Calculated properties

TiWPtAl (P4mm) was studied in DFT-PBE, where its unit cell volume equals 62.11 Å³, its number of atoms in the cell equals 4 and its volume per atom equals 15.53 Å³.
CaSn2Se3 (P-3m1) was studied in MS0, where its unit cell volume (6 atoms) equals 164.4 Å³ and its volume per atom equals 27.41 Å³.
Within PET-OMat-S (machine-learned potential), AgRh$_{3}$Cu$_{6}$ (Pm, no. 6) is found to have a unit cell volume (10 atoms) of 132.7 Å³ and a volume per atom of 13.27 Å³.
Within DFT-PBEsol, TlGaSeTe (Fmmm) is found to have a unit cell volume of 880.3 Å³ and a number of atoms in the cell of 32.
PtS (P4$_{2}$/mmc, no. 131) was studied in AM05, where its unit cell volume equals 73.48 Å³ and its number of formula units Z equals 2.
Within TPSS, Al$_{2}$TeSe (P4/mmm, no. 123) is found to have a unit cell volume (4 atoms) of 83.23 Å³.
Within r2SCAN+rVV10, CsY2Zr2NbN6 (P-3m1) is found to have a unit cell volume of 170.3 Å³ and a number of formula units Z of 1.
Within DFT-r2SCAN, orthorhombic LaGaO$_{3}$ (Pnma, no. 62) is found to have a unit cell volume (Z = 4) of 236.4 Å³ and a volume per atom of 11.82 Å³.
Within DFT-r2SCAN, Sc$_{2}$Pt$_{4}$GaGe (Amm2, no. 38) is found to have a unit cell volume (16 atoms) of 265.1 Å³.
ScBN2 (R3) was studied in PBE+D3(BJ), where its unit cell volume (hexagonal axes) equals 419.8 Å³ and its number of formula units Z equals 9.
Within DFT-PBEsol, Cs$_{2}$RbIrO$_{6}$ (Fm$\bar{3}$m, no. 225) is found to have a unit cell volume (40 atoms) of 758.0 Å³.
YbAuAs (P$\bar{6}$2m, no. 189) was studied in DFT-r2SCAN, where its unit cell volume equals 185.8 Å³, its number of formula units Z equals 3 and its volume per atom equals 20.64 Å³.
Within DFT-r2SCAN, Ge$_{8}$SiC (Imm2, no. 44) is found to have a unit cell volume of 402.5 Å³ and a number of atoms in the cell of 20.
Within MACE-MPA-0 (machine-learned potential), Sc$_{2}$Al$_{3}$Ge$_{2}$ (C2/m, no. 12) is found to have a unit cell volume of 250.7 Å³ and a number of formula units Z of 2.
LiC$_{6}$O$_{5}$N$_{2}$H$_{5}$ (P2$_{1}$/m, no. 11) was studied in r2SCAN+D4, where its unit cell volume equals 346.2 Å³, its number of formula units Z equals 2 and its volume per atom equals 9.110 Å³.
Within DFT-PBEsol, MnCo$_{2}$Al$_{4}$ (R$\bar{3}$m, no. 166) (remark: not the ground state) is found to have a unit cell volume (hexagonal axes) of 274.0 Å³ and a number of formula units Z of 3.
Within DFT-r2SCAN, In$_{4}$NP$_{3}$ (Amm2, no. 38) is found to have a unit cell volume (Z = 2) of 367.4 Å³.
Within DFT-r2SCAN, Ba5Bi2OTe (P4/mmm) is found to have a unit cell volume of 355.9 Å³ and a number of formula units Z of 1.
Ba$_{3}$SeO$_{6}$ (C2/m, no. 12) was studied in DFT-r2SCAN, where its unit cell volume (Z = 2) equals 316.8 Å³.
Within MACE-MPA-0+D3(BJ) (machine-learned potential), H$_{2}$InI$_{3}$Br$_{2}$ (P1, no. 1) is found to have a unit cell volume of 269.9 Å³ and a number of formula units Z of 1.
Within EAM (force field), auricupride (AuCu$_{3}$) is found to have a unit cell volume of 52.11 Å³, a number of atoms in the cell of 4 and a volume per atom of 13.03 Å³.
wurtzite GaAs (P63mc) was studied in DFT (LDA), where its unit cell volume equals 89.25 Å³ and its number of atoms in the cell equals 4.
Cs$_{2}$AuCl (R$\bar{3}$m, no. 166) was studied in SevenNet-0 (machine-learned potential), where its unit cell volume (hexagonal axes) equals 581.0 Å³ and its number of formula units Z equals 3.
RbLiGeF6 (P312) was studied in PBEsol+D3(BJ), where its unit cell volume equals 136.8 Å³, its number of formula units Z equals 1 and its volume per atom equals 15.20 Å³.
Within DFT-PBEsol, Li$_{3}$BiO$_{4}$ (I$\bar{4}$2m, no. 121) is found to have a unit cell volume (16 atoms) of 191.0 Å³.
Within MACE-MPA-0 (machine-learned potential), Ru$_{7}$GeSi$_{6}$ (P4/mmm, no. 123) is found to have a unit cell volume (Z = 1) of 179.0 Å³ and a volume per atom of 12.79 Å³.
B2 AuZn was studied in DFT-r2SCAN, where its unit cell volume (Z = 1) equals 31.48 Å³ and its volume per atom equals 15.74 Å³.
Within DFT-r2SCAN, B11 ZrAg is found to have a unit cell volume of 80.03 Å³, a number of formula units Z of 2 and a volume per atom of 20.01 Å³.
MgPdSi$_{2}$S$_{6}$ (C2/m, no. 12) was studied in optB86b-vdW, where its unit cell volume equals 426.6 Å³ and its number of formula units Z equals 2.
Within DFT (LDA), In$_{4}$AlGaAs$_{6}$ (Cm, no. 8) is found to have a unit cell volume (24 atoms) of 618.6 Å³.
KLiO (P6$_{3}$/mmc, no. 194) was studied in r2SCAN+rVV10, where its unit cell volume equals 80.76 Å³, its number of formula units Z equals 2 and its volume per atom equals 13.46 Å³.
ReVB2 (Amm2) was studied in DFT-r2SCAN, where its unit cell volume equals 75.20 Å³ and its number of formula units Z equals 2.